Simulation summary

AlGaN (31.25% Al)/GaN heterostructure, coherently strained to (0001)-oriented Al0.4375Ga0.5625N / HSE06+SOC (remark: this method failed a lab check: barrier for holes) / Ev(first layer) - Ev(second layer): -0.273 eV